{"compound": "Ba3Al4O9", "space_group": "No. 2", "system": "(001) surface, AlO-terminated, with 2 O beneath", "method": "r2SCAN meta-GGA", "E_surf [J/m²]": 1.01}
{"compound": "Sn4GeSbI", "space_group": "No. 119", "system": "(100) surface", "method": "r2SCAN meta-GGA", "remark": "perhaps lowered by a distortion", "E_surf [J/m²]": 0.39}